Sc₂HfIr₃ (Cmmm, orthorhombic) | r2SCAN | Vzz at the Sc nucleus -0.93 ×10²¹ V/m² | quadrupole asymmetry parameter for scandium 0.31 | Sc quadrupolar coupling magnitude 4.97 MHz | Sc NQR frequency ν_NQR (highest line) 1.05 MHz